tetragonal Sn₂PtFeTa₂ (I4̄2d) was studied in r2SCAN, where its hole Frohlich coupling equals 0.512, its hole polaron binding equals 17 meV and its mean longitudinal polar phonon equals 32 meV.
orthorhombic TmSeO₃Cl (Pnma) was studied in r2SCAN, where its hole Frohlich coupling equals 6.83 and its mean longitudinal polar phonon equals 44 meV.
Within r²SCAN+rVV10 and r²SCAN, orthorhombic BeCdTe₂ (Pna2₁) is found to have a hole Frohlich coupling of 0.617, a hole polaron binding of 16 meV and a mean longitudinal polar phonon of 25 meV.
monoclinic NaAlMo₂O₈ (sodium aluminum molybdate) (C2/c) was studied in r2SCAN, where its hole Frohlich coupling equals 7.84 and its mean longitudinal polar phonon equals 59 meV.
monoclinic HfSe₃ (hafnium triselenide) (P2₁/m) was studied in r²SCAN+rVV10 and r²SCAN, where its hole Frohlich coupling equals 0.547, its hole polaron binding equals 12 meV, its hole polaron mass equals 0.68 m_e and its mean longitudinal polar phonon equals 22 meV.
tetragonal GaCu₂BS₄ (I4̄) was studied in r2SCAN, where its hole Frohlich coupling equals 0.588, its hole polaron binding equals 26 meV and its mean longitudinal polar phonon equals 45 meV.